First-principles data

At the PBE level, La₂Fe₃AlSi (space group P2₁/c, monoclinic) shows a cell volume V (Z = 4) of 567.3 Å³.
At the HSE06 level, InAl₂PAs₂ (space group Immm, orthorhombic) shows a cell volume V of 226.6 Å³ and a number of atoms in the cell of 12.
At the r2SCAN level, ScInN₂ (space group Pmc2₁, orthorhombic) shows a cell volume V of 119.4 Å³, a number of formula units Z of 2 and a volume per atom of 14.93 Å³.
According to r2SCAN, TbTlSe2 (space group R-3m) has a cell volume V (hexagonal axes, 12 atoms) of 351.3 Å³.
At the PBEsol level, Sr₂AlNbO₆ (space group I4/m, tetragonal) shows a cell volume V of 234.4 Å³ and a number of atoms in the cell of 20.
According to PBE+D3(BJ), AlBN₂ (space group Amm2, orthorhombic) has a cell volume V of 278.4 Å³ and a number of atoms in the cell of 24.
According to MACE-MPA-0+D3(BJ) (machine-learned potential), BaH2 (space group Pnma) has a cell volume V (Z = 4) of 211.3 Å³.
At the PBEsol level, GdBi (space group Fm3̄m, cubic) shows a cell volume V of 249.3 Å³ and a number of atoms in the cell of 8.
At the r2SCAN level, HgAl₂O₄ (space group C2/m, monoclinic) shows a cell volume V (Z = 2) of 152.3 Å³.
At the revTPSS level, orthorhombic ZnSiN₂ shows a cell volume V of 166.1 Å³ and a number of formula units Z of 4.
At the r2SCAN level, SrFe₂Ni₃ (space group P6/mmm, hexagonal) shows a cell volume V of 89.88 Å³ and a number of atoms in the cell of 6.
According to r2SCAN, ZrFeSn₂ (space group Pbam, orthorhombic) has a cell volume V (48 atoms) of 941.8 Å³.